First-principles data

[DFT (PBEsol)] YAlGe in I4/mmm, lanthanum-on-yttrium substitution (La_Y), 1/10 substitution: electronic density of states near the Fermi level (within about 0.4 eV) = 0.431 states/eV per atom
[r²SCAN+U] CsMnCr2O8 in P-1: largest local spin moment inside an integration sphere = 3.26 μ_B
[r2SCAN meta-GGA] iron(II) orthosilicate (Fe2SiO4) in C2/m: enthalpy of formation = -1.68 eV per atom [observed: Fe2SiO4 (Pnma): formation enthalpy -1471.1 kJ/mol (298 K)]
[r²SCAN+U] (111)-oriented CuBeAlO4 surface in Pnma: surface formation energy = 1.60 J m-2
[SOGGA11] Bi2O2S in P-3m1, -2% biaxial strain in the (0001) plane: average volume per atom = 18.0 Å³ per atom
[r²SCAN+rVV10] K2SnSe3 in P-1: hole eff. mass (15° from a) = 0.79 m_0, effective mass of holes at 3° to the c-axis = 5.5 m_0, m_h* (3° from b*) = 9.8 m_0
[strained cells' levels (r²SCAN, without spin-orbit coupling)] B1 barium monoselenide, temperature: 300, bands: hse06, carriers: holes, doping: 19: valence-band deformation potential = 2.2 eV
[r2SCAN meta-GGA] kagome Fe3Sn2, iron–tin anti-site defect pair, charge: 0: formation energy of a close antisite pair = 2.15 eV
[r²SCAN shifted to the HSE06 gap] BaB2O4 in Pbcn: long-wavelength refractive index = 1.62, high-frequency dielectric constant = 2.61, 589 nm refractive index = 1.63, long-wavelength birefringence = 0.094, birefringence at 589 nm = 0.098, Abbe number V_d = 68 [observed: BaB2O4 (R3c): refractive index 1.67 (single crystal); BaB2O4 (β, R3c): size of the birefringence 0.113 (single crystal, at 1014 nm)]
[PBEsol with spin–orbit coupling] YPtIn in P-62m: phonon energy at which the cumulative resistivity at 77 K reaches 50% of its total = 11 meV
[r²SCAN+D3(BJ)-ATM] CsAuSe2O8 in P-1: average high-frequency dielectric constant = 3.183, isotropically averaged refractive index n(λ → ∞) = 1.784
[r²SCAN+rVV10 with HSE06 band edges] RbTi2Br9 in P2/c, interstitial H: zero-phonon energy for hole capture at a centre of charge 0 = 1.87 eV, reorganization energy for hole capture by the q = 0 defect = 0.34 eV, peak emission energy E_em for hole capture at charge 0 (if radiative) = 1.53 eV, photoluminescence linewidth at room temperature for recombination of a valence-band hole with the defect in charge state 0 = 0.32 eV